r2SCAN gives double perovskite LiSm2OsO6 a Curie Weiss temperature without 4f moments of -116 K.